Simulation summary

With DFT (r2SCAN), we obtain for intermetallic Ti2WRh9 (P4/mmm, no. 123) a DOS at the Fermi level (SOC included) of 0.54 per eV per atom and a cohesive energy with SOC of 5.90 eV atom⁻¹.

Calculations on calcium tantalum boride (CaTaB4) (P6/mmm, no. 191) with DFT (r2SCAN) yield a DOS at the Fermi level (SOC included) of 0.30 per eV per atom and a cohesive energy with SOC of 6.32 eV atom⁻¹.

With DFT (r2SCAN), we obtain for intermetallic Ir2Al9 (P21/c, no. 14) a DOS at the Fermi level (SOC included) of 0.21 per eV per atom and a cohesive energy with SOC of 4.64 eV atom⁻¹.

With DFT (r2SCAN), we obtain for barium ytterbium silver sulfide (BaYbAgS3) (C2/m, no. 12) a DOS at the Fermi level (SOC included) of 0.82 per eV per atom.

Calculations on intermetallic Sr5Zn2Sn5 (C2/m, no. 12) with DFT (r2SCAN) yield a DOS at the Fermi level (SOC included) of 0.36 per eV per atom.

With DFT (r2SCAN), we obtain for V3Rh2Ir (Ima2) a DOS at the Fermi level (SOC included) of 0.52 per eV per atom and a cohesive energy with SOC of 5.61 eV atom⁻¹.

With DFT (r2SCAN), we obtain for RhIr (C2/m) a DOS at the Fermi level (SOC included) of 0.96 per eV per atom and a cohesive energy with SOC of 5.86 eV atom⁻¹.

With DFT (r2SCAN), we obtain for Ge2Li3NpSe6 (C2/m, no. 12) a DOS at the Fermi level (SOC included) of 0.31 per eV per atom.

With r²SCAN+rVV10, we obtain for samarium americium selenide (SmAm4Se5) (R-3m, no. 166) a DOS at the Fermi level (SOC included) of 0.38 per eV per atom.

With r²SCAN+rVV10, we obtain for AuGeTe4 (C2/m, no. 12) a DOS at the Fermi level (SOC included) of 0.48 per eV per atom.

Calculations on intermetallic MgIn8Sn2 (P4/mmm, no. 123) with DFT (r2SCAN) yield a DOS at the Fermi level (SOC included) of 0.44 per eV per atom.

With DFT (r2SCAN), we obtain for intermetallic Ir2TaIn (P4/mmm, no. 123) a DOS at the Fermi level (SOC included) of 0.52 per eV per atom.